Computed values

Within r²SCAN+rVV10, Li2CaSi4S4 (space group P-3m1) is found to have a unit cell volume (Z = 1) of 222.9 Å³.

Mo4GdNa5O16 (space group I4_1/a, no. 88) was studied in r²SCAN+U, where its unit cell volume equals 1486 Å³ and its number of formula units Z equals 4.

RuCo (space group P-3m1) was studied in PBE, where its unit cell volume equals 49.92 Å³ and its number of formula units Z equals 2.

ZrSi3C2Ge2 (space group P3m1, no. 156) was studied in rev-vdW-DF2, where its unit cell volume (Z = 2) equals 243.2 Å³.

Within LDA, rocksalt SrS (space group Fm-3m, no. 225) is found to have a unit cell volume of 208.2 Å³, a number of atoms in the cell of 8 and a volume per atom of 26.02 Å³.

SrZnOS (space group P63mc) was studied in r2SCAN, where its unit cell volume equals 153.4 Å³ and its number of atoms in the cell equals 8.

gamma-CuI was studied in LDA, where its unit cell volume equals 200.8 Å³, its number of atoms in the cell equals 8 and its volume per atom equals 25.10 Å³.

B1 InN was studied in PBE, where its unit cell volume (8 atoms) equals 106.0 Å³.

BiSbSeTe2 (space group Cm, no. 8) was studied in PET-OMat-S+D3(BJ) (machine-learned potential), where its unit cell volume (10 atoms) equals 306.3 Å³ and its volume per atom equals 30.63 Å³.

Within HSE06+D3, ordered ZnTe0.5Se0.5 (space group P-4m2, no. 115) is found to have a unit cell volume (4 atoms) of 99.16 Å³.

Nb2MnH2 (space group P-3) was studied in r²SCAN+rVV10, where its unit cell volume (15 atoms) equals 172.1 Å³ and its volume per atom equals 11.47 Å³.

Hg2Cd2ZnSe5 (space group I-4m2) was studied in r²SCAN+rVV10, where its unit cell volume equals 546.8 Å³, its number of formula units Z equals 2 and its volume per atom equals 27.34 Å³.

Within GFN1-xTB (tight binding), Al3Ga2InAs6 (space group P3m1, no. 156) is found to have a unit cell volume (12 atoms) of 275.2 Å³.

PbO (space group Fm-3m, no. 225) was studied in rev-vdW-DF2, where its unit cell volume (8 atoms) equals 142.7 Å³.

Ti3LiCN3 (space group Pm-3m, no. 221) was studied in r2SCAN, where its unit cell volume equals 74.40 Å³ and its number of atoms in the cell equals 8.

In2B2PSb3 (space group P3m1, no. 156) was studied in PET-OMAD-S (machine-learned potential), where its unit cell volume (Z = 1) equals 184.5 Å³ and its volume per atom equals 23.07 Å³.

Within PET-OMat-S (machine-learned potential), CuAg (space group R-3m, no. 166) is found to have a unit cell volume (hexagonal axes, Z = 3) of 89.87 Å³.

Within PBEsol, Ga2Pt2Ca (space group P4/nmm, no. 129) is found to have a unit cell volume of 182.7 Å³ and a number of atoms in the cell of 10.

Na4Lu3InP8S24 (space group R3, no. 146) was studied in r²SCAN+rVV10, where its unit cell volume (hexagonal axes, 120 atoms) equals 2708 Å³.

rocksalt VN (space group Fm-3m, no. 225) was studied in PET-OMat-S (machine-learned potential), where its unit cell volume (8 atoms) equals 70.22 Å³.

CdSnAs2 (space group P-4m2) was studied in r²SCAN+rVV10, where its unit cell volume equals 111.7 Å³, its number of atoms in the cell equals 4 and its volume per atom equals 27.93 Å³.

WLuBa2O6 (space group P4/mmm, no. 123) was studied in PBEsol, where its unit cell volume (10 atoms) equals 143.4 Å³.

Within optB88-vdW, C10H10AgN2S8 (space group P-1, no. 2) is found to have a unit cell volume of 815.8 Å³ and a number of atoms in the cell of 62.

ordered W0.5Mo0.5S0.25Se1.75 (space group P3m1, no. 156) was studied in PET-OMAD-S+D3(BJ) (machine-learned potential), where its unit cell volume (12 atoms) equals 221.1 Å³ and its volume per atom equals 18.43 Å³.

Within LDA, Co2MoB4 (space group Immm, no. 71) is found to have a unit cell volume of 110.1 Å³, a number of atoms in the cell of 14 and a volume per atom of 7.863 Å³.

UN2 (space group Fm-3m) was studied in LDA+SOC, where its unit cell volume (12 atoms) equals 139.8 Å³.

Fe6As2P (space group P-6, no. 174) was studied in PET-OMat-S (machine-learned potential), where its unit cell volume (Z = 1) equals 108.4 Å³ and its volume per atom equals 12.05 Å³.

Al2In4As3Sb3 (space group Cm, no. 8) was studied in PET-MAD-S 1.6 (machine-learned potential), where its unit cell volume equals 709.4 Å³ and its number of formula units Z equals 2.

Within PBEsol, NiFeSi (space group Cmcm, no. 63) (remark: not the ground state) is found to have a unit cell volume (Z = 4) of 128.1 Å³.

HfTa5Nb6 (space group Immm) was studied in r2SCAN, where its unit cell volume (Z = 2) equals 440.2 Å³.

Within PET-OMat-S (machine-learned potential), 6R-CaSi2 (space group R-3m, no. 166) is found to have a unit cell volume (hexagonal axes, 18 atoms) of 395.5 Å³.

Al3Ru2Ti3 (space group Pmm2, no. 25) was studied in PBE, where its unit cell volume (8 atoms) equals 120.5 Å³.